| crystal | space group | system | theory | result |
|---|---|---|---|---|
| Ga3Ni4Sc2 | Cmce, no. 64 | - | r²SCAN | zz component of the Sc electric-field-gradient tensor in its principal axis system 2.54 ×10²¹ V/m²; asymmetry parameter η of the Sc EFG tensor 0.14; magnitude of the Sc quadrupole coupling constant 13.5 MHz; highest-frequency Sc NQR line 2.89 MHz |
| I2O5 | P21/c, no. 14 | - | r²SCAN | wavenumber of the most intense infrared band 497 1/cm; IR intensity of the most intense mode 2152 km/mol; combined IR intensity of all vibrational modes 7834 km/mol; frequency of the highest polar LO mode 852 1/cm |
| Mg7Si8O22(O2) | C2/m | - | r²SCAN | elastic stiffness constant C11 147 GPa; elastic stiffness constant C12 50.6 GPa; elastic stiffness constant C13 38.1 GPa; elastic stiffness constant C22 196 GPa; elastic stiffness constant C23 69.7 GPa; elastic stiffness constant C33 203 GPa |
| Hg2Zn3Se2Te3 | Cm, no. 8 | - | HSE | average volume per atom 29.0 Å³/atom |
| lizardite (Mg3H4Si2O9) | P31m, no. 157 | nanosheet, 1 layer | HSE06+D3 | energy of cleavage 0.59 J/m² |
| WCaBa2O6 | I4/m, no. 87 | - | r²SCAN | phonon cutoff frequency 829 1/cm; ⟨ωph⟩ 296 1/cm; θD (from mean phonon frequency) 567 K; maximum phonon gap 114 1/cm; vibrational zero-point energy 55.0 meV per atom; mass-specific isochoric heat capacity at 298 K 0.342 kJ/(kg K) |
| BiPbO2F | P21/m, no. 11 | +1.5% uniaxial strain along [001] | r²SCAN | a-axis length 6.516 Å; lattice constant b 3.842 Å; c 7.924 Å; density 8.499 g/cc; ⟨dNN⟩ 2.353 Å; shortest O–X distance (X in the first shell) 2.260 Å |
| AuBa2As | Fm-3m, no. 225 | on the lattice of Ba2AuSb | GAM | lowest zone-center optical phonon frequency (negative if imaginary) 42.72 1/cm |
| AlInAg6 | R-3, no. 148 | Pb substitutional on In (PbIn), 1 in 4 | GGA-PBEsol | DOS near EF (about ±0.4 eV) 0.269 states/eV per atom |
| beta-MnO2 | - | - | r²SCAN with the gap of HSE06, with independent particles | 365 nm k value of the film 0.83; n (film, λ = 365 nm) 3.75 |
| Ga4AuCu3Ca2 | P-4m2, no. 115 | - | r²SCAN | zz component of the Ca electric-field-gradient tensor in its principal axis system 0.67 ×10²¹ V/m²; asymmetry parameter η of the Ca EFG tensor 0.12; magnitude of the Ca quadrupole coupling constant 0.665 MHz; highest-frequency Ca NQR line 0.142 MHz |
| SnNiRh2 | Fm-3m, no. 225 | u: 5.0, double counting: fixed, bands: pbesol, kelvin: 600 | PBEsol+DMFT at 600 K with U = 5 eV and a fixed double counting, paramagnetic | Eg (DMFT, paramagnetic) 0.0 eV; DMFT mass enhancement 1/Z 1.68; Sommerfeld coefficient γ per formula unit from DMFT 34.2 mJ/(mol K²); max. long-lived local moment mz (DMFT, PM phase) 0.50 μ_B; max. local √⟨m_z²⟩ (DMFT) 1.16 μ_B |